hexagonal BaRh₆Ge₄ [P-6m2] by r²SCAN -> interband contribution to ε2 at 0.5 eV 38, interband contribution to ε2 at 0.75 eV 47, interband contribution to ε2 at 1 eV 33, interband contribution to ε2 at 1.25 eV 29, interband contribution to ε2 at 1.5 eV 28, interband contribution to ε2 at 2 eV 23
monoclinic Pt₂Ga₅ [C2/c] by r²SCAN -> interband contribution to ε2 at 3 eV 18, interband contribution to ε2 at 5 eV 6.7
TiCo6P4 [P-6m2] by r²SCAN -> interband contribution to ε2 at 3 eV 16, interband contribution to ε2 at 5 eV 9.2
YCI [C2/m] by r2SCAN+rVV10 -> interband contribution to ε2 at 0.5 eV 23, interband contribution to ε2 at 0.75 eV 14, interband contribution to ε2 at 1 eV 4.9, interband contribution to ε2 at 1.25 eV 2.7, interband contribution to ε2 at 1.5 eV 1.4, interband contribution to ε2 at 2 eV 0.66
cubic Rh₂CuAl [Fm-3m] by r²SCAN -> interband contribution to ε2 at 3 eV 13, interband contribution to ε2 at 5 eV 5.1
rhombohedral UCo₅ [R-3m] by r²SCAN -> interband contribution to ε2 at 0.5 eV 99, interband contribution to ε2 at 0.75 eV 66, interband contribution to ε2 at 1 eV 50, interband contribution to ε2 at 1.25 eV 43, interband contribution to ε2 at 1.5 eV 39, interband contribution to ε2 at 2 eV 28
Y4PtZn2Al [R-3m] by r²SCAN -> interband contribution to ε2 at 3 eV 14, interband contribution to ε2 at 5 eV 6.4
MnZn2 [I41/amd] by r²SCAN -> interband contribution to ε2 at 3 eV 12, interband contribution to ε2 at 5 eV 8.7
tetragonal CaLaSi₄ [I-4m2] by r²SCAN -> interband contribution to ε2 at 0.5 eV 36, interband contribution to ε2 at 0.75 eV 30, interband contribution to ε2 at 1 eV 32, interband contribution to ε2 at 1.25 eV 25, interband contribution to ε2 at 1.5 eV 26, interband contribution to ε2 at 2 eV 18
orthorhombic MgPtGa₄ [Cmcm] by r²SCAN -> interband contribution to ε2 at 3 eV 15, interband contribution to ε2 at 5 eV 6.0
tetragonal Ru₂PdGa₄ [I4/mmm] by r²SCAN -> interband contribution to ε2 at 3 eV 11, interband contribution to ε2 at 5 eV 7.5
rhombohedral ordered TiSe₀.₅S₁.₅ [R-3m] by r2SCAN+rVV10 -> interband contribution to ε2 at 0.5 eV 4.7, interband contribution to ε2 at 0.75 eV 9.7, interband contribution to ε2 at 1 eV 8.6, interband contribution to ε2 at 1.25 eV 9.5, interband contribution to ε2 at 1.5 eV 14, interband contribution to ε2 at 2 eV 15
Hf2Rh5AlB2 [P4/mbm] by r²SCAN -> interband contribution to ε2 at 0.5 eV 25, interband contribution to ε2 at 0.75 eV 25, interband contribution to ε2 at 1 eV 22, interband contribution to ε2 at 1.25 eV 19, interband contribution to ε2 at 1.5 eV 21, interband contribution to ε2 at 2 eV 18
tetragonal SrIn₆ [P4/nbm] by r²SCAN -> interband contribution to ε2 at 0.5 eV 81, interband contribution to ε2 at 0.75 eV 46, interband contribution to ε2 at 1 eV 38, interband contribution to ε2 at 1.25 eV 43, interband contribution to ε2 at 1.5 eV 39, interband contribution to ε2 at 2 eV 33
orthorhombic Ru₃Ir [Pmm2] by r²SCAN -> interband contribution to ε2 at 0.5 eV 53, interband contribution to ε2 at 0.75 eV 43, interband contribution to ε2 at 1 eV 41, interband contribution to ε2 at 1.25 eV 36, interband contribution to ε2 at 1.5 eV 41, interband contribution to ε2 at 2 eV 52
tetragonal CaCoSi₃ [I4mm] by r²SCAN -> interband contribution to ε2 at 0.5 eV 70, interband contribution to ε2 at 0.75 eV 43, interband contribution to ε2 at 1 eV 31, interband contribution to ε2 at 1.25 eV 40, interband contribution to ε2 at 1.5 eV 26, interband contribution to ε2 at 2 eV 19
tetragonal Sr₂MgRh₃Zn₄ [P-4m2] by r²SCAN -> interband contribution to ε2 at 3 eV 11, interband contribution to ε2 at 5 eV 3.0
La2GaBi [Cmcm] by r2SCAN+rVV10 -> interband contribution to ε2 at 0.5 eV 15, interband contribution to ε2 at 0.75 eV 14, interband contribution to ε2 at 1 eV 17, interband contribution to ε2 at 1.25 eV 14, interband contribution to ε2 at 1.5 eV 14, interband contribution to ε2 at 2 eV 15
hexagonal Ni₁₂Cu₂Si₇ [P-6] by r²SCAN -> interband contribution to ε2 at 3 eV 9.2, interband contribution to ε2 at 5 eV 10
tetragonal RhAu₅Zn₈ [I-4] by r²SCAN -> interband contribution to ε2 at 0.5 eV 139, interband contribution to ε2 at 0.75 eV 79, interband contribution to ε2 at 1 eV 48, interband contribution to ε2 at 1.25 eV 36, interband contribution to ε2 at 1.5 eV 29, interband contribution to ε2 at 2 eV 19
orthorhombic Nb₄W₃Rh [Pmmm] by r²SCAN -> interband contribution to ε2 at 3 eV 18, interband contribution to ε2 at 5 eV 20
tetragonal Pt₆InSb [P4/mmm] by r²SCAN -> interband contribution to ε2 at 0.5 eV 15, interband contribution to ε2 at 0.75 eV 22, interband contribution to ε2 at 1 eV 22, interband contribution to ε2 at 1.25 eV 24, interband contribution to ε2 at 1.5 eV 35, interband contribution to ε2 at 2 eV 38
tetragonal NdMnGe [P4/nmm] by r²SCAN -> interband contribution to ε2 at 3 eV 14, interband contribution to ε2 at 5 eV 12
monoclinic AgZn₃Al [Cm] by r²SCAN -> interband contribution to ε2 at 3 eV 13, interband contribution to ε2 at 5 eV 2.2